Computed values

* C6H14CuN2O6 in P2_1, No. 4: r2SCAN+rVV10 elastic constant (C44) 9.2 GPa, elastic constant (C55) 11.4 GPa, elastic constant (C66) 11.2 GPa, elastic constant (C15) -3.1 GPa, elastic constant (C25) 4.4 GPa, elastic constant (C35) -5.6 GPa